## Hf3ZrN4 (space group P4/mmm)
PET-OMAD-S (machine-learned potential) results
entropy at 298.15 K: 172.88 J/(mol K)

## TlNaO2 (space group #166)
DFT (PBEsol) results
entropy at 298.15 K: 106.68 J/(mol K)

## tungsten phosphide (WP) (space group #187)
PET-OMAD-S (machine-learned potential) results
entropy at 298.15 K: 47.92 J/(mol K)

## In2PSb (space group P3m1)
DFT (PBEsol) results
entropy at 298.15 K: 155.32 J/(mol K)

## 4H-zinc sulfide (ZnS), initialized in the P63mc phase
PET-OMAD-S (machine-learned potential) results
entropy at 298.15 K: 58.82 J/(mol K)
measured: ZnS (sphalerite, F-43m): standard entropy = 57.7 J/(mol K) (298.15 K)

## delta-Ni2Al3 (space group #164)
PET-OMAD-S (machine-learned potential) results
entropy at 298.15 K: 118.20 J/(mol K)
measured: standard entropy = 136.5 J/(mol K) (δ, 298 K)

## hexagonal titanium diboride (TiB2), at 7.5 GPa
PET-OMAD-S (machine-learned potential) results
entropy at 298.15 K: 26.259 J/(mol K)
measured: TiB2 (hexagonal, P6/mmm) at ambient pressure: standard entropy = 28.5 J/(mol K) (298 K)

## RhTe (space group P63/mmc)
DFT (PBEsol) results
entropy at 298.15 K: 80.44 J/(mol K)

## SiGe (space group #187)
DFT (PBEsol) results
entropy at 298.15 K: 51.78 J/(mol K)

## BAlP2 (space group #156)
DFT (PBEsol) results
entropy at 298.15 K: 67.72 J/(mol K)

## YGaN2 (space group P3m1)
DFT (PBEsol) results
entropy at 298.15 K: 85.96 J/(mol K)

## YNaSe2 (space group #166)
PET-OMAD-S (machine-learned potential) results
entropy at 298.15 K: 151.32 J/(mol K)

## NiAs-type palladium antimonide (PdSb)
PET-OMAD-S (machine-learned potential) results
entropy at 298.15 K: 84.32 J/(mol K)

## B2NAs (space group #115)
DFT (PBEsol) results
entropy at 298.15 K: 44.08 J/(mol K)

## BAlN2 (space group #115)
DFT (PBEsol) results
entropy at 298.15 K: 29.984 J/(mol K)

## sodium bifluoride (NaHF2) (space group #166)
DFT (PBEsol) results
entropy at 298.15 K: 87.52 J/(mol K)
measured: standard entropy = 91 J/(mol K) (trigonal, 298 K)

## nickeline (nickel arsenide) (NiAs)
DFT (PBEsol) results
entropy at 298.15 K: 66.60 J/(mol K)
measured: standard entropy = 45.38 J/(mol K) (single crystal, 298.15 K)

## TlRbO2 (space group #166)
DFT (PBEsol) results
entropy at 298.15 K: 125.56 J/(mol K)

## NbNaS2 (space group #194)
PET-OMAD-S (machine-learned potential) results
entropy at 298.15 K: 100.12 J/(mol K)

## Bi2Mg2Ca (space group #164), at 2 GPa
DFT (PBEsol) results
entropy at 298.15 K: 194.00 J/(mol K)

## α-tantalum hemicarbide (Ta2C) (space group #164), at 3 GPa
PET-OMAD-S (machine-learned potential) results
entropy at 298.15 K: 73.23 J/(mol K)
measured: Ta2C (P-3m1) at ambient pressure: standard entropy = 83.3 J/(mol K) (298 K)

## CdMgS2 (space group #156)
PET-OMAD-S (machine-learned potential) results
entropy at 298.15 K: 126.88 J/(mol K)

## CdKSb (space group #129)
DFT (PBEsol) results
entropy at 298.15 K: 139.71 J/(mol K)

## InAlAsSb (space group P3m1)
DFT (PBEsol) results
entropy at 298.15 K: 145.80 J/(mol K)